EuMg₅ [F4̄3m, No. 216]
functional: GGA-PBEsol
remark: another spin order may be lower
total spin moment per formula unit: 7.21 μB